First-principles data

HSE12s predicts that CaGePd in P21/c has a unit cell volume of 248.5 Å³ and a number of formula units Z of 4.

PBE gives CsKTeCl6 in F-43m a unit cell volume (Z = 4) of 1198 Å³.

r²SCAN+U gives CsNiO2 in C2/c a unit cell volume of 353.1 Å³ and a number of formula units Z of 4.

RPBE predicts that CGeTi2 MAX phase in P63/mmc has a unit cell volume of 110.0 Å³, a number of atoms in the cell of 8 and a volume per atom of 13.75 Å³.